Calculated properties

Compound; Symmetry; Case; Theory; Median mean free path Λ of thermal energy carriers [nm]; Median v_g (heat carriers) [km/s]; Median τ_ph (heat carriers) [ps]
eta-uranium(VI) oxide; -; at 600 K; r2SCAN; 7.3; 2.1; 3.2
kappa-Mo4Zr9O3; -; at 600 K; r2SCAN; 31; 2.9; 9.8
MnRh2O4; Fd-3m; at 600 K; r2SCAN+U; 59; 3.1; 16
BaGaAlS4; P4/nbm; at 600 K; r2SCAN+rVV10; 7.9; 2.4; 3.9
IrSbSe4; C2/m; at 300 K; r2SCAN+rVV10; 68; 2.4; 25
hexagonal perovskite Ru2MgBa3O9; -; at 600 K; r2SCAN; 12; 2.6; 4.0
orthorhombic NbInBa4O8; Cmmm; at 300 K; r2SCAN; 32; 2.6; 9.6
tetragonal ordered Sr0.5Ca0.5TiN2; P4mm; at 300 K; r2SCAN; 4.9; 3.4; 1.7